Formula, Space group, Method, Result
BiBa₂S₃, "Immm, #71", r²SCAN+rVV10, unscreened Drude plasma energy 2.30 eV; smallest eigenvalue of the unscreened plasma frequency tensor 0.12 eV; lowest bulk plasmon energy 1.60 eV; interband absorption edge 3.07 eV; photon-energy span of the clear window above the plasmon 1.47 eV; solar absorptance of an opaque sample 66 %
Cr₂WV, "P4/mmm, #123", r²SCAN, unscreened Drude plasma energy 5.99 eV; lowest bulk plasmon energy 11.31 eV; solar absorptance of an opaque sample 41 %; luminous transmittance of a 10 nm thick film 11 %; spectral width of the indefinite-permittivity range 0.00 eV; average imaginary part of the interband relative permittivity (800–2500 nm) 21